| crystal | space group | system | method | result |
|---|---|---|---|---|
| Sn3InO | Pm-3m | -1% biaxial strain in the (001) plane | DFT-r2SCAN | lowest ω_opt(Γ) (< 0 if imaginary) -217.9 1/cm |
| LuReN3 | Pnma | - | DFT-r2SCAN | G 142.6 GPa; Young's modulus 365 GPa |